Calculated properties

Crystal & Symmetry & System & Functional & Remark & ⟨Zn–Te⟩ bond length [angstrom] & ⟨Pb–Te⟩ bond length [angstrom] \\
\hline
Zn0.743Pb0.257Te & F-43m & random alloy & r²SCAN+rVV10 & The cell didn't keep the structure that is given, since its atoms moved up to 1.6 Å from their sites and it was strained by 7%, so its values are those of a distorted form & 2.66 & 3.14 \\